Task: estimate the r2SCAN+rVV10 result for RhF4 (P21/c).
Answer: antiferromagnetic transition temperature 15 K, mean-field transition temperature TMF 20 K, Weiss constant θ 7.5 K, magnon energy bandwidth 15 meV, maximum magnon velocity v_max 2.9 km/s and slowest spin-wave velocity vsw 2.0 km/s

Task: estimate the r2SCANh result for rock-salt YbS (Fm-3m).
Answer: calculated bandgap energy 0.10 eV
As measured, YbS (Fm-3m) has an optical gap of 1.1 eV (optical absorption).

Task: estimate the r2SCAN+rVV10 result for PtSe2 (0001) (P-3m1)/LaSeF (0001) (P63/mmc) (remark: this method failed a lab check: work of separation).
Answer: interface separation energy 0.21 J m-2

Task: estimate the DFT (LDA) result for GeSnO2Br2 (P4mm).
Answer: density of states within about 0.2 eV of the Fermi energy 0.528 states/eV per atom

Q: What does r2SCAN+rVV10 give for La8SnBi5 (I-4)?
A: The ħω_p is 1.31 eV, the root-mean-square Fermi velocity is 1.92 ×10⁵ m/s, the product of resistivity and mean free path is 59.8 ×10⁻¹⁶ Ω m², the plasma frequency along the direction where it is lowest is 1.28 eV, the highest plasma frequency ωp in any direction is 1.33 eV and the best-axis ρλ is 58.9 ×10⁻¹⁶ Ω m².

Task: estimate the DFT (r2SCAN) result for Li4FeN2 (P-1).
Answer: electron effective mass me* (18° off the b-axis) 0.83 m₀, electron effective mass at 7° from the c axis 2.6 m₀ and electron eff. mass (19° off the (100) normal) 4.8 m₀

Q: What does DFT (r2SCAN) give for Nd3Ni13B2 (P6/mmm)?
A: The mean ε2 over 800–2500 nm (interband only, no Drude term) is 53.

Q: What does DFT (PBEsol) give for Ga3AlP3N (Amm2)?
A: The θD from elastic constants is 474.6 K.

Q: What does r2SCAN+rVV10 give for SrCuAgSb2 (I-4m2)?
A: The abs. cross section per particle volume (small sphere in water, 400–700 nm) is 12 μm²/μm³ and the abs. cross section per particle volume (small sphere in water, 700–1350 nm) is 5.5 μm²/μm³.

Q: What does SevenNet-0 (machine-learned potential) give for Y2CoPdC (P4/mmm) (+2% (001) biaxial strain)?
A: The energy difference ΔE with respect to the unstrained lattice is 10.04 meV atom⁻¹ and the half-trace of the in-plane stress tensor (compression negative) is 4.362 GPa.

Q: What does r2SCAN shifted to the HSE06 gap give for BiCu3Se3 (R-3)?
A: The n(0) is 4.10, the ε∞ is 16.8, the n(589 nm) is 4.89, the long-wavelength Δn is 0.143, the Δn(589 nm) is 0.470 and the direct absorption onset at α = 1 μm⁻¹ is 1.42 eV.

Q: What does hybrid DFT (HSE06) give for Ti_{Ga}–F_{O} in beta-Ga2O3?
A: The binding energy Eb for (F_{O}-Ti_{Ga})^{2+} from F_{O}^{1+} + Ti_{Ga}^{1+} (positive = bound) is -0.61 eV and the binding energy Eb for (F_{O}-Ti_{Ga})^{1+} from F_{O}^{1+} + Ti_{Ga}^{0} (positive = bound) is 0.05 eV.

Task: estimate the DFT (r2SCAN) result for β-NaLiSO4 (P31c).
Answer: magnitude of CQ(Li) 0.113 MHz and highest zero-field quadrupole resonance frequency of the Li nuclei 0.064 MHz

Q: What does r2SCAN+rVV10 give for YC (Pna21)?
A: The volume is 17.2 Å³/atom.

Q: What does DFT (r2SCAN) give for SrPd2As2 (I4/mmm)?
A: The Sr 4d partial density of states at the Fermi level per eV per Sr atom is 0.25, the Pd 4d partial density of states at the Fermi level per eV per Pd atom is 0.33, the As 4s partial density of states at the Fermi level per eV per As atom is 0.039 and the As 4p partial density of states at the Fermi level per eV per As atom is 0.37.

Task: estimate the DFT (PBEsol) result for alpha-Sn (Fd-3m) (+1% biaxial strain in the (110) plane, other dimensions held).
Answer: density of states within about 0.2 eV of the Fermi energy 0.081 states/eV per atom, energy difference ΔE with respect to the unstrained lattice 2.047 meV atom⁻¹ and half-trace of the in-plane stress tensor (compression negative) 0.923 GPa